Calculated properties

Within LDA, PtMn [P4/mmm] (remark: doubtful: the run may have ended in a false, metastable or unconverged electronic or spin state) is found to have a unit-cell volume (2 atoms) of 26.60 Å³ and a volume per atom of 13.30 Å³.

Within N12, BaSrCu2Si2 [P-3m1] is found to have a unit-cell volume of 136.2 Å³ and a number of formula units Z of 1.

Ru2Ni3Ag [P4/mmm] was studied in LDA, where its unit-cell volume (Z = 1) equals 72.54 Å³ and its volume per atom equals 12.09 Å³.

Within r2SCAN, CaMg2Zn [#129] is found to have a unit-cell volume (Z = 2) of 195.5 Å³.

Mg2Bi3As [#5] was studied in HSEsol+SOC, where its unit-cell volume (Z = 2) equals 353.8 Å³ and its volume per atom equals 29.48 Å³.

Al4PAsSb2 [#160] was studied in optB88-vdW, where its unit-cell volume (hexagonal axes) equals 625.1 Å³ and its number of formula units Z equals 3.

CdZnTe2 [#156] was studied in bond-order (force field), where its unit-cell volume equals 122.8 Å³ and its number of formula units Z equals 1.

Ni3Pt [#44] was studied in MACE-MPA-0 (machine-learned potential), where its unit-cell volume (8 atoms) equals 98.42 Å³ and its volume per atom equals 12.30 Å³.